Q: What does at 0 K, r2SCAN give for KNa3Ta4Si8O28 [P1]?
A: The largest component of the clamped Pockels tensor is 0.69 pm/V, the maximum ratio of clamped n³r to the dielectric constant in the field direction is 0.33 pm/V and the maximum clamped electro-optic figure of merit n³r is 3.1 pm/V.